DFT results

Calculations on trigonal Ca-La-Al compound Ca3LaAl8 (P3m1) with DFT-r2SCAN yield a mean Bader basin volume (Ca) of 14.5 Å³, a mean Bader basin volume (La) of 24.3 Å³ and a mean Bader basin volume (Al) of 23.9 Å³.
With r2SCAN+rVV10, we obtain for orthorhombic CsCuAm2Se4 (cesium copper americium selenide) (Cmcm) a mean Bader basin volume (Cs) of 34.6 Å³, a mean Bader basin volume (Cu) of 14.5 Å³, a mean Bader basin volume (Am) of 21.7 Å³ and a mean Bader basin volume (Se) of 32.9 Å³.
Calculations on trigonal Sr-Pt-Ag compound Sr6Pt2Ag (P-31m) with DFT-r2SCAN yield a mean Bader basin volume (Sr) of 30.4 Å³, a mean Bader basin volume (Pt) of 53.0 Å³ and a mean Bader basin volume (Ag) of 70.0 Å³.
With r2SCAN+U, we obtain for triclinic Li5VO4 (lithium vanadium oxide) (P-1) a mean Bader basin volume (Li) of 2.8 Å³, a mean Bader basin volume (V) of 8.3 Å³ and a mean Bader basin volume (O) of 15.1 Å³.
Calculations on tetragonal SrZnGe3 (strontium zinc germanide) (I4mm) with DFT-r2SCAN yield a mean Bader basin volume (Sr) of 19.4 Å³, a mean Bader basin volume (Zn) of 17.2 Å³ and a mean Bader basin volume (Ge) of 23.5 Å³.
With DFT-r2SCAN, we obtain for cubic MgPt12B4 (magnesium platinum boride) (Im-3) a mean Bader basin volume (Mg) of 5.2 Å³, a mean Bader basin volume (Pt) of 17.8 Å³ and a mean Bader basin volume (B) of 5.1 Å³.
Calculations on CaSn2Bi (P4/mmm) with r2SCAN+rVV10 yield a mean Bader basin volume (Ca) of 14.7 Å³, a mean Bader basin volume (Sn) of 30.8 Å³ and a mean Bader basin volume (Bi) of 34.7 Å³.
Calculations on Cs3U2SCl10 (I4/mmm) with r2SCAN+U yield a mean Bader basin volume (Cs) of 39.3 Å³, a mean Bader basin volume (U) of 18.3 Å³, a mean Bader basin volume (S) of 36.7 Å³ and a mean Bader basin volume (Cl) of 34.4 Å³.
Calculations on triclinic MgMn5Ti(PO4)6 (P1) with r2SCAN+U yield a mean Bader basin volume (Mg) of 4.8 Å³, a mean Bader basin volume (Mn) of 10.3 Å³, a mean Bader basin volume (Ti) of 6.9 Å³, a mean Bader basin volume (P) of 2.8 Å³ and a mean Bader basin volume (O) of 15.9 Å³.
With DFT-r2SCAN, we obtain for La2Pt4AgGe3 (P-4m2) a mean Bader basin volume (La) of 21.1 Å³, a mean Bader basin volume (Pt) of 22.9 Å³, a mean Bader basin volume (Ag) of 17.4 Å³ and a mean Bader basin volume (Ge) of 15.8 Å³.
Calculations on orthorhombic DyPdGe (dysprosium palladium germanide) (Imm2) with DFT-r2SCAN yield a mean Bader basin volume (Dy) of 16.3 Å³, a mean Bader basin volume (Pd) of 21.5 Å³ and a mean Bader basin volume (Ge) of 20.1 Å³.
With DFT-r2SCAN, we obtain for monoclinic Pd-Cu-Au compound Pd2Cu5Au5 (C2/m) a mean Bader basin volume (Pd) of 15.7 Å³, a mean Bader basin volume (Cu) of 11.3 Å³ and a mean Bader basin volume (Au) of 17.7 Å³.
With DFT-r2SCAN, we obtain for rhombohedral K-In-Sn compound K6InSn2 (R-3m) a mean Bader basin volume (K) of 29.2 Å³, a mean Bader basin volume (In) of 55.1 Å³ and a mean Bader basin volume (Sn) of 78.6 Å³.
With DFT-r2SCAN, we obtain for monoclinic Fe-Co compound Fe5Co (C2/m) a mean Bader basin volume (Fe) of 11.5 Å³ and a mean Bader basin volume (Co) of 11.9 Å³.
With DFT-r2SCAN, we obtain for Y2Rh3Ge (P63/mmc) a mean Bader basin volume (Y) of 14.7 Å³, a mean Bader basin volume (Rh) of 20.1 Å³ and a mean Bader basin volume (Ge) of 16.2 Å³.
With DFT-r2SCAN, we obtain for monoclinic Cr-Mn-Fe compound CrMn2Fe6 (C2/m) a mean Bader basin volume (Cr) of 11.9 Å³, a mean Bader basin volume (Mn) of 11.9 Å³ and a mean Bader basin volume (Fe) of 12.5 Å³.